{"formula": "TaS2F", "sg": "No. 74", "xc": "SevenNet-0 (machine-learned potential)", "cell volume V (16 atoms) [Å³]": 379.4}
{"formula": "NaAu3ZrTe4", "sg": "No. 44", "xc": "SevenNet-l3i5 (machine-learned potential)", "cell volume V [Å³]": 1153, "number of atoms in the cell": 36}
{"formula": "Sc2TaNbSe6", "sg": "R3", "xc": "PET-OMAD-S (machine-learned potential)", "cell volume V (hexagonal axes) [Å³]": 646.6, "number of atoms in the cell": 30}
{"formula": "InGaB3N5", "sg": "No. 8", "xc": "r2SCAN meta-GGA", "cell volume V (Z = 2) [Å³]": 167.6, "volume per atom [Å³]": 8.379}
{"formula": "CdZn3O4", "sg": "P3m1", "xc": "DFT (PBE)", "cell volume V [Å³]": 211.9, "number of atoms in the cell": 16}
{"formula": "GaAl2BAs4", "sg": "No. 156", "xc": "GFN1-xTB (tight binding)", "cell volume V [Å³]": 160.4, "number of formula units Z": 1, "volume per atom [Å³]": 20.05}
{"formula": "MgBe4Te5", "sg": "No. 82", "xc": "HSEsol", "cell volume V [Å³]": 476.8, "number of atoms in the cell": 20}
{"formula": "CuAuNiSn2", "sg": "P3m1", "xc": "PET-OMat-S (machine-learned potential)", "cell volume V [Å³]": 90.68, "number of atoms in the cell": 5, "volume per atom [Å³]": 18.14}